DFT results

| Compound | Symmetry | System | Functional | Remark | Result |
|---|---|---|---|---|---|
| Cu2MgGeTe4 | I-42m | F-for-Te substitution (FTe), at the chemical potential limit most favorable to the defect | r2SCAN+rVV10 with HSE06 band edges | - | E_form at the VBM (q = +1) 2.35 eV; E_form at the VBM (q = 0) 2.76 eV; E_form at the VBM (q = -1) 2.85 eV |
| silver indium tungsten oxide | C2/c | - | r2SCAN | - | single-axis rms displacement u_rms (Ag, 298 K) 0.102 Å; single-axis rms displacement u_rms (In, 298 K) 0.078 Å; single-axis rms displacement u_rms (W, 298 K) 0.072 Å; single-axis rms displacement u_rms (O, 298 K) 0.092 Å |
| La3Sb2As | Immm | - | r2SCAN+rVV10 | - | Vzz(Sb) -0.54 ×10²¹ V/m²; electric field gradient asymmetry η at the antimony nucleus 0.39; Sb quadrupolar coupling constant CQ (absolute value) 7.11 MHz; highest Sb NQR frequency 2.07 MHz; Vzz(As) 2.06 ×10²¹ V/m²; electric field gradient asymmetry η at the arsenic nucleus 0.23 |
| Ti2AgZn | P4mm | - | r2SCAN | - | average Ag Bader charge -0.64 e; average Zn Bader charge -0.38 e |
| GdSeF | P4/nmm | - | r2SCAN | - | effective mass of holes in the a–b plane 0.44 m_0; hole mass parallel to the c-axis 6.9 m_0 |
| Mo3Cr2 | P4/mmm | ε_[001] = +2.4%, uniaxial | LAK | - | average DOS within approximately ±0.2 eV of the Fermi level 0.522 states/eV per atom |
| K2CdBr2Cl2 | C2/m | (001) in-plane biaxial strain of -1.5% | LDA | - | lowest Γ-point phonon frequency excluding acoustic modes (imaginary reported as negative) 61.08 1/cm |
| Ta3Ir6Cu2Au | Immm | - | GAM | - | V/N 15.1 Å³ per atom |
| Cu2ZnMn3O8 | P4_332 | - | r2SCAN+rVV10 | - | density ρ 5.75 g/cm3; ΔE vs. competing phases -5 meV atom⁻¹; E_coh 4.80 eV per atom |
| Sn3MoO6 | Pc | - | r2SCAN+rVV10 | - | density ρ 6.68 g/cm3; E_coh 5.14 eV per atom; total density of states (TDOS) at EF 0.086 per eV per atom |
| zircon-type lutetium vanadate | I4_1/amd | (001) in-plane biaxial strain of -1.5% | HSE06 | - | (001) out-of-plane strain 0.922 % |
| Mg3PdIn3 | P6_3/mmc | - | r2SCAN | - | Fermi-level density of states 0.31 per eV per atom |
| CsFeIrO6 | P312 | - | r2SCAN+U | - | net spin moment 0.00 μB per atom |
| SrAuTeO6 | C2 | - | r2SCAN | - | net spin moment 0.00 μB per atom |
| 4H-carborundum | - | holes | r2SCAN+SOC | - | peak thermoelectric power factor per relaxation time at room temperature 14 ×10¹⁰ W/(m K² s); peak thermoelectric power factor per relaxation time at 600 K 38 ×10¹⁰ W/(m K² s); peak thermoelectric power factor per relaxation time at 900 K 64 ×10¹⁰ W/(m K² s) |
| TlC3H2S | P-1 | electrons | HSE06+SOC | - | largest ratio of power factor to scattering time at room temperature with a thermopower of at least 100 μV/K in magnitude 9.9 ×10¹⁰ W/(m K² s) |
| KAu5 | P6/mmm | - | r2SCAN | - | resistivity at room temperature with current parallel to a 16 μΩ·cm; c-axis resistivity at room temperature 6.8 μΩ·cm |
| MgZrPt2Sb2 | I-42d | - | r2SCAN | - | high-frequency relative permittivity 19.2; ε_ion 3.80; refractive index (RI) 4.39; n_max − n_min 0.092; electronic zero-frequency reflectivity R(0) 0.395; high-frequency polarizability α∞ 26.3 Å³ per formula unit |
| Mg3Ag6In2 | C2/m | - | r2SCAN | - | width of the energy range where the principal components of Re ε differ in sign 0.00 eV; ⟨ε2^inter⟩ (800–2500 nm) 37 |
| HfZrAl2 | Amm2 | - | r2SCAN | metallic, and in good metals electrons carry most of the heat | Wiedemann–Franz estimate of κe at room temperature 27 W/m-K; bulk/shear modulus ratio 1.53; longitudinal elastic wave velocity (vl) 5.66 km/s; speed of sound (transverse waves) 3.34 km/s; average sound velocity 3.70 km/s; T_Debye 412 K; minimal lattice thermal conductivity (k_min) 0.96 W/m-K |
| C2H2F3KO4S | P2_1/c | - | r2SCAN+rVV10 | - | shortest H–C bond length 1.09 Å; shortest C–F bond length 1.34 Å; shortest C–O bond length 1.43 Å; shortest O–S bond length 1.45 Å; shortest K–O bond length 2.64 Å |
| C49 TiSi2 | Cmcm | - | r2SCAN | - | orientation-averaged linear CTE (1000 K) 11.1 ppm/°C; orientation-averaged linear CTE (1300 K) 11.2 ppm/°C |
| LaScGa2 | P4/mmm | Hf substituting for La, 1 in 8 | r2SCAN+SOC | - | average DOS within approximately ±0.4 eV of the Fermi level 0.579 states/eV per atom |
| Fr2Te | P6_3/mmc | - | r2SCAN+rVV10 | - | density ρ 6.40 g/cm3; ΔE vs. competing phases 7 meV atom⁻¹ |